Calculations on ZrGe2 (Cmcm) with a learned potential, quasi-harmonic to first order, at constant pressure, without any electrons' part, on a structure that the potential relaxed and DFT didn't yield a heat capacity at constant pressure at 300 K by a learned potential of 71.4 J/(mol K). Calculations on Tb4SiBr6 (Pbam) with r2SCAN+rVV10 yield a ΔE_hull of 0.0 meV atom⁻¹, an electronic DOS g(EF) of 0.29 per eV per atom, a Sommerfeld constant without mass enhancement of 7.6 mJ/(mol K²) and a calculated density of 5.18 g/cc. With r2SCAN, quasi-harmonic to first order, at constant pressure, with the electrons' part, if any, we obtain for Fe3Ni2 (P4/mmm) a CP (r²SCAN, T = 300 K) of 119.5 J/(mol K). With DFT (r2SCAN), we obtain for Ta2VAu2 (I4/mmm) a ΔE_hull of 18 meV atom⁻¹, a cohesive energy of 5.63 eV atom⁻¹, an electronic DOS g(EF) of 0.69 per eV per atom, a Sommerfeld constant without mass enhancement of 8.15 mJ/(mol K²), a calculated density of 16.08 g/cc and a ΔHf (incl. SOC) of -0.168 eV atom⁻¹. Calculations on C12H24Cl2CuMn2N4O8 (P-1) with r2SCAN+rVV10 yield a S_vib at 50 K of 90 J/(mol K), a S_vib at 100 K of 223 J/(mol K), a S_vib at 200 K of 456 J/(mol K), a S_vib at 298 K of 641 J/(mol K), a S_vib at 600 K of 1118 J/(mol K) and a S_vib at 1000 K of 1590 J/(mol K). With DFT (r2SCAN), we obtain for CaMgIn2 (P4/mmm) a ΔE_hull of 75 meV atom⁻¹, a cohesive energy of 2.52 eV atom⁻¹, an electronic DOS g(EF) of 0.46 per eV per atom, a Sommerfeld constant without mass enhancement of 4.36 mJ/(mol K²) and a calculated density of 4.85 g/cc. Calculations on VHg (P21/m) with PBEsol+DMFT yield a Sommerfeld coefficient of 7.878 mJ/(mol K²). With DFT (r2SCAN), we obtain for La3Ni2Cu3 (Cmcm) a ΔE_hull of 7 meV atom⁻¹, a cohesive energy of 4.32 eV atom⁻¹, an electronic DOS g(EF) of 0.67 per eV per atom, a Sommerfeld constant without mass enhancement of 12.64 mJ/(mol K²) and a calculated density of 7.11 g/cc.